Simulation summary

We ran rev-vdW-DF2 on Sn$_{2}$SSe (space group Amm2) and found that its cell volume is 203.8 Å³ and its number of atoms in the cell is 8.
When intermetallic ScCo$_{2}$Hf (space group Fm$\bar{3}$m) is calculated with HSE03, the unit cell volume is 260.4 Å³ and the number of atoms in the cell is 16.